Simulation summary

Formula; Space group; Theory; Unit-cell volume [Å³]; Number of formula units Z
KHCl2; C2/m; GGA-PBEsol; 242.3; 2